{"compound": "MnTe", "space_group": "F-43m", "method": "r2SCAN+rVV10", "average Bader charge of Mn [e]": 0.97, "average Bader charge of Te [e]": -0.97}
{"compound": "Sc5Ni2Au", "space_group": "#140", "method": "r2SCAN", "average Bader charge of Sc [e]": 1.37, "average Bader charge of Ni [e]": -2.07, "average Bader charge of Au [e]": -2.64}
{"compound": "C10H22N2O4Zn", "space_group": "#15", "method": "r2SCAN+rVV10", "average Bader charge of N [e]": -1.11, "average Bader charge of H [e]": 0.04, "average Bader charge of Zn [e]": 1.29, "average Bader charge of C [e]": 0.51, "average Bader charge of O [e]": -1.27}
{"compound": "Ba3ZnNb2O9", "space_group": "P-3m1", "method": "r2SCAN", "average Bader charge of Ba [e]": 1.59, "average Bader charge of Zn [e]": 1.39, "average Bader charge of Nb [e]": 2.80, "average Bader charge of O [e]": -1.31}